{"formula": "Sc8Ag3AuHg2Al2", "sg": "Cm", "xc": "r2SCAN", "cell volume V [Å³]": 646.5, "number of formula units Z": 2, "volume per atom [Å³]": 20.20}
{"formula": "NaTlAs", "sg": "C2/m, no. 12", "xc": "r2SCAN", "volume of the conventional unit cell [Å³]": 316.1, "number of atoms in the cell": 12}
{"formula": "RbKSiF6", "sg": "P4/nmm, no. 129", "xc": "r2SCAN", "cell volume [Å³]": 277.9, "number of formula units Z": 2}
{"formula": "Ta2Si", "sg": "I4/mcm, no. 140", "xc": "r2SCAN", "unit cell volume (Z = 4) [Å³]": 192.1}
{"formula": "CrNi4", "sg": "I4/m, no. 87", "xc": "MEAM (force field)", "unit-cell volume [Å³]": 110.8, "number of atoms in the cell": 10, "volume per atom [Å³]": 11.08}
{"formula": "AlB4O6N", "sg": "P63mc", "xc": "r2SCAN", "volume of the unit cell (48 atoms) [Å³]": 361.0}
{"formula": "MgGdPtGe2", "sg": "I-4m2, no. 119", "xc": "LDA+U", "volume of the conventional unit cell [Å³]": 180.7, "number of formula units Z": 2}
{"formula": "NaCaLaBr6", "sg": "P3, no. 143", "xc": "PBEsol", "unit cell volume [Å³]": 244.7, "number of formula units Z": 1, "volume per atom [Å³]": 27.19}
{"formula": "Sc12MnCoTe4", "sg": "P-62m, no. 189", "xc": "SevenNet-l3i5 (machine-learned potential)", "cell volume V (Z = 1) [Å³]": 394.9}
{"formula": "EuAu2Al2", "sg": "I4/mmm, no. 139", "xc": "PBE", "cell volume V (10 atoms) [Å³]": 211.8}
{"formula": "antiperovskite Co3InN", "xc": "HSE06", "volume of the unit cell [Å³]": 55.36, "number of formula units Z": 1}
{"formula": "NiSi", "sg": "Fm-3m, no. 225", "xc": "LDA", "unit cell volume (Z = 4) [Å³]": 100.9}
{"formula": "TlInGaPb3", "sg": "Pmmn, no. 59", "xc": "r2SCAN", "cell volume V (Z = 2) [Å³]": 341.6, "volume per atom [Å³]": 28.47}
{"formula": "ZnN2", "sg": "C2/m, no. 12", "xc": "r2SCAN", "unit cell volume [Å³]": 83.79, "number of formula units Z": 2}
{"formula": "Sr2Zn2In2GaSn3", "sg": "C2, no. 5", "xc": "PET-OMat-S (machine-learned potential)", "volume of the unit cell (20 atoms) [Å³]": 538.7}
{"formula": "Fe4Si3Ge3", "sg": "C222, no. 21", "xc": "PBEsol", "unit cell volume (40 atoms) [Å³]": 502.4}
{"formula": "SrLi2O2", "sg": "I41/amd", "xc": "rigid-ion Morse (force field)", "conventional cell volume [Å³]": 277.5, "number of formula units Z": 4}
{"formula": "CdHfO2Se", "sg": "P4/mmm, no. 123", "xc": "PET-OMat-S (machine-learned potential)", "conventional cell volume (Z = 1) [Å³]": 91.67}
{"formula": "WFe2AuN", "sg": "P4/mmm, no. 123", "xc": "PET-OMat-S (machine-learned potential)", "remark": "not the ground state", "unit cell volume (5 atoms) [Å³]": 63.14}
{"formula": "Ta3TiV2C6", "sg": "P3m1", "xc": "PBEsol", "cell volume V (12 atoms) [Å³]": 120.8}
{"formula": "Cd3Zn3Te5Se", "sg": "Cm, no. 8", "xc": "r2SCAN+rVV10", "cell volume V [Å³]": 710.8, "number of formula units Z": 2}
{"formula": "NiCuAl", "sg": "Cmcm, no. 63", "xc": "PET-OMat-S (machine-learned potential)", "remark": "doubtful: it relaxed to a cell whose proportions differ from the given one's by over 8%", "cell volume V [Å³]": 143.7, "number of formula units Z": 4, "volume per atom [Å³]": 11.98}
{"formula": "Zn2ZrGeO6", "sg": "R3, no. 146", "xc": "PBE", "volume of the conventional unit cell (hexagonal axes) [Å³]": 331.8, "number of formula units Z": 3}
{"formula": "NbVN2", "sg": "P3m1, no. 156", "xc": "LDA", "volume of the unit cell [Å³]": 45.85, "number of formula units Z": 1}
{"formula": "wurtzite AlSb", "xc": "r2SCAN", "unit cell volume [Å³]": 118.2, "number of formula units Z": 2}
{"formula": "BaLaIr2Ge6", "sg": "Amm2, no. 38", "xc": "PBEsol", "cell volume V (Z = 2) [Å³]": 402.0, "volume per atom [Å³]": 20.10}
{"formula": "CoPSe", "sg": "Pbca, no. 61", "xc": "PBEsol", "unit-cell volume (24 atoms) [Å³]": 341.8}
{"formula": "Cd6Zn6S9TeSe2", "sg": "P31m, no. 157", "xc": "Stillinger-Weber (force field)", "conventional cell volume [Å³]": 561.8, "number of atoms in the cell": 24, "volume per atom [Å³]": 23.41}
{"formula": "Th2OsBr2", "sg": "R-3m, no. 166", "xc": "rev-vdW-DF2", "cell volume V (hexagonal axes) [Å³]": 451.4, "number of atoms in the cell": 15}
{"formula": "Sc2IrGe2", "sg": "C2/m, no. 12", "xc": "r2SCAN", "cell volume [Å³]": 362.4, "number of formula units Z": 4, "volume per atom [Å³]": 18.12}
{"formula": "Cs2TiBr4Cl2", "sg": "C2/m, no. 12", "xc": "r2SCAN+rVV10", "unit cell volume (18 atoms) [Å³]": 567.9}
{"formula": "SrIr2CuGa4", "sg": "R-3m, no. 166", "xc": "r2SCAN", "unit cell volume (hexagonal axes) [Å³]": 430.8, "number of formula units Z": 3}